r2SCAN+U, quasi-harmonic to first order gives ScCrTeO₆ (P3̄1c, #163) a r2SCAN+U CTE along c at 300 K of 7.5 ppm/K.